Calculated properties

formula; space group; system; method; result
spinel cadmium indium oxide(100) slab; -; -; band alignment in G0W0 (on r2SCAN's bands); "surface ionisation energy by G0W0 at the most stable face 7.40 eV; surface electron affinity by G0W0 4.57 eV"
Nb2PdPt3; Pmm2, no. 25; -; r2SCAN; "interband ε2 (3 eV) 25; interband ε2 (5 eV) 10"
ZnMnIrO6; P-31c; -; r2SCAN+U; formation energy -1.31 eV per atom
NiMo2Si2; C2/m; -1% uniaxial strain along [001]; r2SCAN; "longest distance from Si to its first shell of neighbours 2.770 Å; mean transverse strain 0.347 %"